{"compound": "AgBaH3", "space_group": "Pm-3m, #221", "system": "temperature: 100", "method": "self-consistent phonons (a learned potential corrected by r²SCAN, on DFT's structure as the potential relaxed it when warm)", "lowest static frequency in the superlattice at 100 K by SCPH in a potential corrected to r2SCAN [cm⁻¹]": 39, "static frequency of the softest mode that doubles the cell at 100 K by SCPH in a potential corrected to r2SCAN [cm⁻¹]": 50, "static frequency of the lowest optical mode at Γ at 100 K by SCPH in a potential corrected to r2SCAN [cm⁻¹]": 79, "anharmonicity σ at 100 K by SCPH in a potential corrected to r2SCAN": 0.47, "vibrational free energy at 100 K by SCPH in a potential corrected to r2SCAN [meV per atom]": 77.9, "vibrational entropy at 100 K by SCPH in a potential corrected to r2SCAN [J/(mol K)]": 46.5}